Computed values

Within DFT-HSE06, a defect pair of a substitutional tellurium dopant and an interstitial nitrogen atom in Si is found to have a total magnetic moment in charge state +1 of 0 Bohr magnetons.

A defect pair of antisite gallium on the arsenic sublattice and tin replacing gallium in GaAs was studied in DFT-HSE06 (remark: Ga_As–Sn_Ga(-1) can rearrange into a lower defect), where its total magnetic moment in charge state -1 equals 0 Bohr magnetons.

A defect pair of aluminum replacing zirconium and magnesium replacing zirconium in monoclinic ZrO2 [P21/c] was studied in DFT-HSE06, where its total magnetic moment in charge state -3 equals 0 Bohr magnetons.